| Crystal | Space group | System | Functional | Remark | Result | experiment |
|---|---|---|---|---|---|---|
| Sn2PtS3Te3 | P3m1 | - | r2SCAN+rVV10 | - | mean atomic volume 25.7 Å³ per atom | - |
| KCdUTe3 | P21/m | - | r2SCAN+rVV10 | - | heat of formation -0.97 eV per atom | - |
| ZrPdIn | P-62m | - | DFT (r2SCAN) | - | optical reflectivity R at 450 nm 50 %; optical reflectivity R at 550 nm 57 %; optical reflectivity R at 633 nm 58 %; optical reflectivity R at 650 nm 57 % | - |
| KRuO4 | I41/a | - | DFT (r2SCAN) | - | net spin moment 0.00 Bohr magnetons per atom | - |
| antiperovskite Ca3SnO | - | point defect Cl_O | r2SCAN with HSE06 band edges | further charges may be stable | (+1/0) thermodynamic transition level above the valence band edge 0.37 eV; (+1/0) thermodynamic transition level below the conduction band edge 0.00 eV | - |
| NaBH4 | P42/nmc | H vacancy | r2SCAN with HSE06 band edges | - | zero-phonon transition energy for hole capture by the q = 0 defect 4.01 eV; relaxation energy E_rel (hole capture, initial charge 0) 2.04 eV; average phonon energy for hole capture in charge state 0 57 meV; lower bound on the Huang–Rhys factor S for hole capture in charge state 0 36.0; classical hole capture barrier from the configuration coordinate diagram (initial charge 0) 0.48 eV; PL peak position for radiative hole capture by the 0 charge state 1.98 eV | - |
| ordered GeTe0.5Se0.5(01-15) slab | R3m | - | DFT (r2SCAN) | - | surface energy 0.22 J/m² | - |
| Ba2SrY2Cu2PtO10 | C2/m | - | Boltzmann equation in r2SCAN+U | without scattering by spins | ratio of maximum to minimum directional lattice thermal conductivity at room temperature from the Boltzmann transport equation with r2SCAN+U 1.45; lattice thermal conductivity along the least conductive direction at room temperature (BTE, r2SCAN+U) 2.96 W/mK; average lattice thermal conductivity at room temperature from the Boltzmann transport equation with r2SCAN+U 3.81 W/mK; average lattice thermal conductivity at room temperature for a grain size of 20 nm (r2SCAN+U) 2.04 W/mK | - |
| Sr2CrO4Cl | Pbcm | - | r2SCAN+U | - | phonon free energy at 50 K 57 meV/atom; phonon free energy at 100 K 55 meV/atom; phonon free energy at 200 K 41 meV/atom; phonon free energy at 298 K 19 meV/atom; phonon free energy at 600 K -86 meV/atom; phonon free energy at 1000 K -281 meV/atom | - |
| V2Ru3Zn | P4/mmm | - | DFT (r2SCAN) | - | elastic modulus c11 395 GPa; elastic modulus c12 189 GPa; elastic modulus c13 161 GPa; elastic modulus c33 355 GPa; elastic modulus c44 112 GPa; elastic modulus c66 138 GPa | - |
| Cu2PdGeSe4 | I-42m | P substituting for Se, 1 in 16 | DFT (r2SCAN) | - | cell length a 5.688 Å; length of lattice vector c 10.62 Å; average distance from the dopant site to its 4 nearest neighbors 2.261 Å; volumetric strain based on volume per atom -1.121 % | - |
| Tl2MnGeSe4 | I-42m | - | hybrid DFT (HSE06) | - | calculated energy gap 0.99 eV | - |
| InTa3O9 | P21/m | - | DFT (r2SCAN) | - | effective hole mass parallel to b 1.6 m0; m_h* (31° from c) 2.0 m0; hole effective mass at 31 degrees from the direction perpendicular to the bc plane 12 m0 | - |
| tetragonal double perovskite Sr2CaWO6 | - | conduction-band electrons | r2SCAN + spin-orbit coupling | - | Seebeck coefficient (1e+18 cm⁻³ doping, 900 K) -760 μV/K; Seebeck coefficient (1e+19 cm⁻³ doping, 900 K) -562 μV/K; Seebeck coefficient (1e+20 cm⁻³ doping, 900 K) -365 μV/K; Seebeck coefficient (1e+21 cm⁻³ doping, 900 K) -178 μV/K | - |
| Mg14GaAl | P-6m2 | - | DFT (r2SCAN) | - | elastic modulus c11 75.1 GPa; elastic modulus c12 30.0 GPa; elastic modulus c13 24.1 GPa; elastic modulus c33 79.9 GPa; elastic modulus c44 18.2 GPa | - |
| PuCuSbH | P3m1 | - | hybrid DFT (HSE06) | - | calculated energy gap 0.50 eV | - |
| MoPt2-type WPt2 | - | point defect Ca_Pt, with 25% calcium | hybrid DFT (HSE06) | - | N(E) within ~0.4 eV of E_F 0.511 states/eV per atom | - |
| Mg2Cu2Si3 | C2/m | - | PET-OMat-S (machine-learned potential) | - | mean atomic volume 15.5 Å³ per atom | - |
| rock-salt SrO | Fm-3m | on the r2SCAN structure | diffusion Monte Carlo | - | atomisation energy per atom 5.21 eV per atom | cohesive energy 247 kcal/mol, or 5.36 eV per atom (298 K) |
| hexagonal Si3N4(11-20) with a tetragonal GeO2(100) overlayer | - | - | r2SCAN+rVV10 with HSE06 band edges | - | VBO (GeO2 relative to Si3N4) -0.113 eV; CBO (GeO2 relative to Si3N4) -2.15 eV | - |
| YAB (YAl3(BO3)4) | R32 | - | BLYP, Reuss's bound, as under hydrostatic pressure | - | bulk modulus 171 GPa | - |
| AgMg(SO4)2 | P21/c | - | DFT (r2SCAN) | - | heat of formation -1.58 eV per atom | - |
| Ba2Ag5LaSe5S | Cm | - | DFT-PBEsol | - | mean atomic volume 24.8 Å³ per atom | - |
| ScIn2CrO6 | R3 | - | r2SCAN+U | - | specific heat at constant volume at 298 K 0.454 J/g·K | - |